Computed values

Formula; Space group; Theory; Result
GeSi3; R-3; PET-OMAD-S (machine-learned potential); "volume of the conventional unit cell (hexagonal axes) 446.3 Å³; number of formula units Z 6; volume per atom 18.60 Å³"
inverse perovskite La3InO; -; r2SCAN+rVV10; "unit cell volume 129.7 Å³; number of formula units Z 1; volume per atom 25.93 Å³"
MoTcP2; P-6m2; DFT (r2SCAN); "cell volume (Z = 2) 113.4 Å³; volume per atom 14.17 Å³"
Na2PbCl6 (sodium hexachloroplumbate); P-3m1; PET-OMat-S (machine-learned potential); "volume of the unit cell 318.3 Å³; number of formula units Z 1"
magnesite (magnesium carbonate); R-3c; r2SCAN, at 300 K with vibrations; "volume of the conventional unit cell (hexagonal axes) 282.9 Å³; number of formula units Z 6"
AgHgBiF6; P3; DFT (r2SCAN); "volume of the conventional unit cell 122.1 Å³; number of atoms in the cell 9; volume per atom 13.57 Å³"
MgSnO2; P4mm; vdW-DF-cx; "unit cell volume 69.97 Å³; number of formula units Z 1"
Hf2PtGa; Pmmm; DFT-PBEsol; "unit cell volume 69.96 Å³; number of formula units Z 1"
Co2FePd5; I4/mmm; DFT-PBEsol; "conventional cell volume 213.8 Å³; number of formula units Z 2"
RuAuGe2; Pmn21; PET-OMat-S (machine-learned potential); "unit cell volume 135.3 Å³; number of atoms in the cell 8"
rhombohedral gallium fluoride; -; hybrid DFT (HSE06); volume of the unit cell (hexagonal axes, Z = 6) 293.4 Å³
CdCuPF; P-6m2; DFT (LDA); cell volume V (Z = 1) 67.06 Å³